Calculated properties

| Formula | Case | Theory | Remark | Result |
|---|---|---|---|---|
| amorphous La2O3 | Se on O's site, mean over sites | HSE06 | this method missed its lab check; a learned potential made the glass | vertical level above valence band (charge +2 to +1) 4.34 eV; vertical level below conduction band (charge +2 to +1) 0.36 eV; vertical level above valence band (charge +1 to 0) 2.83 eV; vertical level below conduction band (charge +1 to 0) 1.88 eV; vertical level above valence band (charge 0 to +1) 0.16 eV; vertical level below conduction band (charge 0 to +1) 4.54 eV |
| amorphous Zr2Al2O7 | interstitial Co, mean over sites | HSE06 | this method missed its lab check; a learned potential made the glass; often inside a band | vertical level above valence band (charge +2 to +3) -0.45 eV; vertical level below conduction band (charge +2 to +3) 5.78 eV |